popovite (Cu5O2(AsO4)2), (110) facet, terminated by CuO over O by r²SCAN -> sphere-integrated magnetisation of the outermost copper atoms 0.61 Bohr magnetons
PdAu4 (Immm) by WC -> density of states N(E) averaged over approximately EF ± 0.2 eV 0.317 states/eV per atom